Computed values

Zn (Fm-3m) by MACE-MPA-0 (machine-learned potential) => volume of the conventional unit cell (4 atoms) 60.13 Å³
Bi<sub>2</sub>O<sub>2</sub>Se (bismuth oxyselenide) (I4/mmm) by BEEF-vdW => volume of the conventional unit cell (10 atoms) 195.3 Å³, volume per atom 19.53 Å³